Computed values

With r2SCAN, we obtain for tetragonal HfNiTi<sub>4</sub> [P4/mmm, tetragonal] a Re(ε) at 633 nm of -7.3 and an imaginary permittivity ε″ at 633 nm of 18.
Calculations on tetragonal AcOPTc [P4/nmm, tetragonal] with r2SCAN yield a transport spin polarization P<sub>t</sub> of -14 %.
Calculations on hexagonal GePtTi [P-6m2, hexagonal] with r2SCAN (remark: doubtful) yield an avg. Fermi velocity v<sub>F</sub> of 2.725 10⁵ m/s.
Calculations on tetragonal Fe<sub>5</sub>Ni<sub>3</sub> [P4/mmm, tetragonal] with r2SCAN, for the best-conducting or the mean polarisation (remark: above a zero of ε1 at 1.35 eV that is too damped to count) yield a lowest plasmon energy (best-conducting or mean polarization) of 12.07 eV.
Calculations on monoclinic HfLi<sub>2</sub>NpO<sub>6</sub> [P2<sub>1</sub>/c, monoclinic] with HSE06 yield a calculated band-gap energy of 3.9 eV.
With r2SCAN+rVV10 with HSE06 band edges, we obtain for a Ti dopant on an Al site in trigonal Al<sub>3</sub>Cl<sub>12</sub>Dy [P3<sub>1</sub>12, trigonal] (Wyckoff position 6c at (0.03, 0.44, 0.27), growth conditions giving the defect its lowest formation energy) a ΔE<sub>f</sub>(q = +1) with the Fermi energy at the VBM of -1.84 eV and a ΔE<sub>f</sub>(q = 0) with the Fermi energy at the VBM of 0.67 eV.
With r2SCAN, we obtain for Ba3Ga4O9 [P-1] a cell volume per atom of 17 Å^3/atom.
Calculations on a (116)-oriented tetragonal Au<sub>2</sub>InMg<sub>7</sub> surface [I4/mmm, tetragonal] with r2SCAN+rVV10 yield a WF of 3.9 eV.